Simulation summary

- tetragonal Zr<sub>5</sub>Co<sub>2</sub>Pd<sub>13</sub> (space group P4/m): r²SCAN mass per unit volume 10.42 g/cm3, energy above the convex hull of competing phases 65 meV per atom, cohesive energy per atom 5.26 eV atom⁻¹, D(E<sub>F</sub>) 0.23 per eV per atom
- orthorhombic Au<sub>8</sub>In<sub>2</sub>Ga (space group Immm): r²SCAN interband ε<sub>2</sub> averaged over 800–2500 nm 36
- tetragonal caesium azide, holes: r2SCAN + spin-orbit coupling (remark: The holes are so heavy that they may hop rather than move in bands, which the calculation assumes) Seebeck coefficient S at T = 900 K and doping concentration 1e+18 cm⁻³ 899 uV/K, Seebeck coefficient S at T = 900 K and doping concentration 1e+19 cm⁻³ 700 uV/K, Seebeck coefficient S at T = 900 K and doping concentration 1e+20 cm⁻³ 502 uV/K, Seebeck coefficient S at T = 900 K and doping concentration 1e+21 cm⁻³ 304 uV/K
- cubic Fe<sub>2</sub>NiPb (space group F-43m): PET-OMat-S (machine-learned potential) K<sub>0</sub> 121 GPa
- rhombohedral lead zirconium oxide (space group R-3): r2SCAN+rVV10 shifted to the HSE06 gap optical absorption edge at 1 μm⁻¹ (direct transitions only) 4.64 eV, theoretical blueshift of the absorption onset from the bandgap 0.77 eV, optical absorption edge at 10 μm⁻¹ (direct transitions only) 4.66 eV, absorption coefficient at 589 nm from direct transitions 0.00 per μm, photovoltaic efficiency limit of a 0.5 μm film from direct optical transitions 0.0 %
- KNiFe(PO4)2 (space group P21/c): r2SCAN+U N<sub>V</sub> (300 K) 2.4e+20 per cm³, VB1–VB2 splitting in the spin channel of the VBM 0.00 eV, absolute energy difference between the majority- and minority-spin VBMs 0.09 eV
- tetragonal KMgBi (space group P4/nmm): HSE06 + spin-orbit coupling ratio of electrical conductivity to relaxation time at 600 K without doping 0.043 ×10¹⁸ per Ω m s, ratio of electrical conductivity to relaxation time at 900 K without doping 0.30 ×10¹⁸ per Ω m s
- tetragonal In<sub>2</sub>Ag<sub>2</sub>Sn<sub>3</sub> (space group I4/mmm): r²SCAN formation energy 0.1 eV atom⁻¹